First-principles data

1. ZnSc2O (R3m): HSE03 calculated VBM–CBM gap 0.00 eV
2. kagome iron monostannide: DFT-r2SCAN hyperbolic window width 0.00 eV, avg. Im ε$_{inter}$ for λ from 800 to 2500 nm 37
3. YSc2S3 (P-3m1), neutral H interstitial, 24-atom cell: DFT-r2SCAN largest atomic shift in the host crystal 0.227 angstrom
4. orthorhombic SrNbO$_{3}$: DFT-r2SCAN (remark: may be too low, without LO-TO splitting) largest phonon frequency in the Brillouin zone 727 1/cm
5. CsKBa$_{2}$Sb$_{2}$ (P$\bar{6}$m2, No. 187), 2/2 superlattice: DFT-PBEsol bulk modulus 24 GPa
6. Nb2Co3Ga (P63/mmc): DFT-r2SCAN bulk modulus 188 GPa
7. Ce$_{2}$UTaN$_{6}$ (P2$_{1}$/c, No. 14): DFT-r2SCAN mean atoms-in-molecules (AIM) basin volume for Ce 16.9 Å3, mean atoms-in-molecules (AIM) basin volume for U 14.3 Å3, mean atoms-in-molecules (AIM) basin volume for Ta 9.8 Å3, mean atoms-in-molecules (AIM) basin volume for N 13.1 Å3
8. samarium oxyfluoride (R$\bar{3}$m, No. 166): DFT-r2SCAN electron Fröhlich parameter α$_{e}$ 4.35, e⁻ polaron binding energy 280 meV, α$_{h}$ 6.45, average LO phonon energy 61 meV
9. Co$_{5}$Si$_{3}$ (P6$_{3}$/mcm, No. 193): DFT-r2SCAN interband contribution to ε$_{2}$ at 0.5 eV 45, interband contribution to ε$_{2}$ at 0.75 eV 22, interband contribution to ε$_{2}$ at 1 eV 18, interband contribution to ε$_{2}$ at 1.25 eV 19, interband contribution to ε$_{2}$ at 1.5 eV 20, interband contribution to ε$_{2}$ at 2 eV 19
10. TiSiC2 (R3m), at 4.5 GPa: DFT-r2SCAN volume change -2.236 %
11. CrB-type yttrium monosilicide, +1.5% (100) biaxial strain: DFT-PBEsol lowest optical-branch frequency at the BZ center (negative for an imaginary mode) 149.4 1/cm
12. tetragonal MgSiAs$_{2}$ (001) deposited on rhombohedral CuInO$_{2}$ (11$\bar{2}$0): r2SCAN+rVV10 work per unit area to separate the interface into two free surfaces 1.64 J/m2, minimum interfacial distance 1.68 angstrom, interface dipole Δ 1.01 eV
13. Ta$_{2}$Rh$_{2}$In (I4/mmm, No. 139): DFT-PBEsol lowest optical-branch frequency at the BZ center (negative for an imaginary mode) 90.45 1/cm
14. GdCuO3 (Pnma): DFT-r2SCAN slope of E$_{g}$ versus pressure -5.7 meV/GPa, calculated slope of E$_{g}$ versus the natural logarithm of volume 0.66 eV, d ln M/d ln V 0.01, bulk modulus of elasticity 117 GPa
15. InNbO4 (C2/m), In on Nb's site: r2SCAN with HSE06 band edges (remark: further charges may be stable) E$_{ZPL}$ (electron capture, initial charge -1) 2.99 eV, reorganization energy for electron capture by the q = -1 defect 1.20 eV, average phonon energy for electron capture in charge state -1 48 meV, HR factor S, lower limit (e⁻ capture, charge state -1) 24.8, classical electron capture barrier ΔE$_{b}$ (initial charge -1) 0.67 eV, photoluminescence peak energy for radiative recombination of a conduction-band electron with the defect in charge state -1 1.79 eV
16. Y2S2Se (C2): DFT-HSE06 calculated VBM–CBM gap 2.54 eV
17. Cs3Pa3US8 (R-3m, rhombohedral): DFT-HSE06 calculated VBM–CBM gap 0.00 eV
18. tetragonal Cu$_{2}$WS$_{4}$ (001)/tetragonal SrBr$_{2}$ (001) interface: r2SCAN+rVV10 with HSE06 band edges ΔE$_{v}$ (Cu$_{2}$WS$_{4}$ relative to SrBr$_{2}$) 0.622 eV, ΔE$_{c}$ (Cu$_{2}$WS$_{4}$ relative to SrBr$_{2}$) -2.59 eV
19. RbHgUCl$_{6}$ (P$\bar{3}$1c, No. 163): r2SCAN+rVV10 density-of-states mass of conduction electrons 20 m₀, effective density of states in the conduction band at 300 K 2.3e+21 per cm³, energy offset of the next same-spin conduction band 0.00 eV, effective mass of holes 3.6 m₀, density-of-states mass m$_{d}$* for holes 3.3 m₀, effective density of states at the valence band edge at 300 K 1.5e+20 per cm³
20. Ga4SiO8 (C2/m), N on O's site, site 4i at 0.35 0 0.54: DFT-HSE06 (0/-) defect level above the top of the valence band 1.57 eV, (0/-) defect level below the bottom of the conduction band 3.03 eV
21. Zr2S3 (R-3), Sc substituting for Zr (site 2 of 3), 1 in 16: DFT-HSE06 (remark: doubtful: it includes the strain energy of another functional's geometry) energy of substitution -0.91 eV
22. CrAu5 (Cmmm): DFT-r2SCAN Cr 3d electron count per atom (filled states) 5.0, Cr 3d-band center vs. E$_{F}$ (occupied states) -1.49 eV, Au 5d electron count per atom (filled states) 9.7, Au 5d-band center vs. E$_{F}$ (occupied states) -4.49 eV
23. Y$_{4}$Ni$_{3}$Sn$_{4}$ (R3, No. 146): DFT-r2SCAN magnetic moment per atom 0.00 μB per atom
24. Pb$_{2}$CGe (P6$_{3}$mc, No. 186): LDA+SOC (remark: doubtful: it includes the strain energy of another functional's geometry) ΔE$_{f}$ 1.10 eV atom⁻¹
25. Li$_{3}$Sc$_{3}$ZrS$_{8}$ (R$\bar{3}$m, No. 166): DFT-r2SCAN m$_{e}$* (∥ ab) 0.66 m₀, electron mass parallel to the c-axis 1.1 m₀
26. Ti$_{4}$Fe$_{2}$IrRh (P4/nmm, No. 129), 2/2 superlattice: PBEsol+SOC density of states within about 0.4 eV of the Fermi energy 0.817 states/eV per atom, highest spin moment of any atom 1.119 μB, largest orbital moment magnitude on any atom 0.012 μB
27. MgAuZn$_{2}$ (I$\bar{4}$m2, No. 119): DFT-r2SCAN ρλ product along the least favorable axis 12.2 ×10⁻¹⁶ Ω m²
28. TiTa2VCr5 (P-3m1): DFT-r2SCAN crystallographic density D$_{x}$ 9.69 g/cm³, formation energy with respect to competing phases 39 meV/atom, cohesion energy 4.74 eV atom⁻¹, density of states at the Fermi level 0.49 per eV per atom
29. MnPdGe (P$\bar{6}$2m, No. 189): DFT-r2SCAN crystallographic density D$_{x}$ 8.42 g/cm³, formation energy with respect to competing phases -23 meV/atom, cohesion energy 4.14 eV atom⁻¹, density of states at the Fermi level 0.41 per eV per atom
30. Sr$_{16}$Co$_{7}$ScNb$_{8}$O$_{48}$ (Fm$\bar{3}$m, No. 225): r2SCAN+U bulk modulus 184 GPa
31. BaSrAgSb (F$\bar{4}$3m, No. 216): r2SCAN+rVV10 c$_{v}$ at 298 K 0.217 kJ/(kg K)
32. In4B6O15 (R3), electrons: r2SCAN+SOC largest ratio of power factor to scattering time at 300 K 3.1 ×10¹⁰ W/(m K² s), largest ratio of power factor to scattering time at 600 K 8.4 ×10¹⁰ W/(m K² s), largest ratio of power factor to scattering time at 900 K 15 ×10¹⁰ W/(m K² s)